DFT results

GaScF₆ (space group Fm3̄m) was studied in r2SCAN meta-GGA, where its bulk modulus equals 112 GPa.
Within r2SCAN meta-GGA, InPdCoZr (space group F4̄3m) is found to have a bulk modulus of 144 GPa.
Al₂Au₄Cu (space group R3̄m) was studied in r2SCAN meta-GGA, where its bulk modulus equals 132 GPa.
Sb₄S₃ (space group R3̄m) was studied in r2SCAN+rVV10, where its bulk modulus equals 35 GPa.
Sn₄Tl₃CsS₆ (space group P2₁) was studied in r2SCAN+rVV10, where its bulk modulus equals 19 GPa.
PtTa₂Se₄S₂ (space group C2/m) was studied in r2SCAN+rVV10, where its bulk modulus equals 46 GPa.
Within DFT (PBEsol), Ga₃Ni₂Co (space group P4/mmm) is found to have a bulk modulus of 184 GPa.
Within r2SCAN meta-GGA, HfCuIn2 (space group P4/mmm) is found to have a bulk modulus of 106 GPa.
Within r2SCAN meta-GGA, zirconium nickel stannide half-Heusler is found to have a bulk modulus of 132 GPa.
V₂Nb₂BaO₁₁ (space group R3̄m) was studied in r2SCAN meta-GGA, where its bulk modulus equals 92 GPa.
Within MACE-MPA-0+D3(BJ) (machine-learned potential), Zn₃Cd₃S₄Se₂ (space group C2/m) is found to have a bulk modulus of 74 GPa.
Nb2InC (space group R3m) was studied in r2SCAN meta-GGA, where its bulk modulus equals 169 GPa.